DFT results

hydrogen dissolved in W alloyed with 10 ppm Ru at 250 °C; LDA; binding energy of the trap: 0.354 eV; log10 of the permeation coefficient in mol/(m·s·√Pa): -15.44